Computed values

At the r2SCAN level, EuAu3 (Cmcm) shows a states at Fermi level with spin-orbit coupling of 0.71 per eV per atom.

According to r2SCAN, Zr6ZnSb2 (P-62m, #189) has a states at Fermi level with spin-orbit coupling of 0.45 per eV per atom.

According to r2SCAN, FrAmO2 (P6_3/mmc, #194) has a states at Fermi level with spin-orbit coupling of 0.28 per eV per atom.

According to r2SCAN, CeAuAsO (P4/nmm, #129) has a states at Fermi level with spin-orbit coupling of 0.54 per eV per atom.

According to r2SCAN, Sr2PtScO6 (C2/m) has a states at Fermi level with spin-orbit coupling of 0.45 per eV per atom.

According to r²SCAN+rVV10, Ca2GaBiSb (Pmmn, #59) has a states at Fermi level with spin-orbit coupling of 0.32 per eV per atom.

According to r²SCAN+rVV10, Sr3Pt3Bi4 (I-43d, #220) has a states at Fermi level with spin-orbit coupling of 0.74 per eV per atom.

According to r2SCAN, Rh3PbH (Pm-3m, #221) has a states at Fermi level with spin-orbit coupling of 0.53 per eV per atom.

According to r²SCAN+rVV10, Ba4TeI4 (C2/m, #12) has a states at Fermi level with spin-orbit coupling of 0.45 per eV per atom.

According to r2SCAN, Ta5Tc3 (P4/mmm, #123) has a states at Fermi level with spin-orbit coupling of 0.29 per eV per atom.

According to r2SCAN, ZrPt3 (P6_3/mmc, #194) has a states at Fermi level with spin-orbit coupling of 0.17 per eV per atom and a cohesive energy with spin-orbit coupling of 6.32 eV/atom.

According to r2SCAN, MgAu10 (C2/m, #12) has a states at Fermi level with spin-orbit coupling of 0.27 per eV per atom.

At the r2SCAN level, Ba3Pd8Au (R3m, #160) shows a states at Fermi level with spin-orbit coupling of 0.62 per eV per atom.

According to r2SCAN, BaPd6Sb4 (P-6m2, #187) has a states at Fermi level with spin-orbit coupling of 0.43 per eV per atom.

According to r2SCAN, TiFeCo2Ir2Ga2 (P-4m2, #115) has a states at Fermi level with spin-orbit coupling of 0.19 per eV per atom.

At the r2SCAN level, Ba6PdPtIn (P312) shows a states at Fermi level with spin-orbit coupling of 0.62 per eV per atom.

According to r2SCAN, LaPt3Al2 (P6/mmm) has a states at Fermi level with spin-orbit coupling of 0.31 per eV per atom and a cohesive energy with spin-orbit coupling of 5.58 eV/atom.

According to r2SCAN, Ba2Ag2Au3 (Cmcm, #63) has a states at Fermi level with spin-orbit coupling of 0.27 per eV per atom.

At the r2SCAN level, Pd2PtZn5 (I4/mmm) shows a states at Fermi level with spin-orbit coupling of 0.27 per eV per atom.

According to r2SCAN, Ta8Nb21 (I4/m, #87) has a states at Fermi level with spin-orbit coupling of 1.35 per eV per atom and a cohesive energy with spin-orbit coupling of 6.68 eV/atom.

At the r2SCAN level, Sr2IrPt3Ga4 (P-4m2) shows a states at Fermi level with spin-orbit coupling of 0.38 per eV per atom.

At the r²SCAN+rVV10 level, Ba3Au4Sb4 (Immm) shows a states at Fermi level with spin-orbit coupling of 0.30 per eV per atom.

At the r2SCAN level, Ca5Pt (C2/m, #12) shows a states at Fermi level with spin-orbit coupling of 0.65 per eV per atom and a cohesive energy with spin-orbit coupling of 2.91 eV/atom.

According to r2SCAN, Au4In3Sn3 (P3m1, #156) has a states at Fermi level with spin-orbit coupling of 0.33 per eV per atom.

According to r2SCAN, AgAu10Ga2 (Fmmm, #69) has a states at Fermi level with spin-orbit coupling of 0.27 per eV per atom.

At the r2SCAN level, BaPt2Si (Pnma, #62) shows a states at Fermi level with spin-orbit coupling of 0.27 per eV per atom.

At the r2SCAN level, Mg2AgSn (P4/mmm, #123) shows a states at Fermi level with spin-orbit coupling of 0.31 per eV per atom.

At the r2SCAN level, ScAu2Sb (P4/mmm, #123) shows a states at Fermi level with spin-orbit coupling of 0.42 per eV per atom.

At the r2SCAN level, HfTaGa (Fmmm, #69) shows a states at Fermi level with spin-orbit coupling of 0.30 per eV per atom.

According to r²SCAN+rVV10, TlAg2TeBr8 (P2/m, #10) has a states at Fermi level with spin-orbit coupling of 0.16 per eV per atom.

According to r2SCAN, SrIr2Ga5 (Immm) has a states at Fermi level with spin-orbit coupling of 0.41 per eV per atom.

According to r2SCAN, YPt7Ge2 (I4/mmm) has a states at Fermi level with spin-orbit coupling of 0.28 per eV per atom.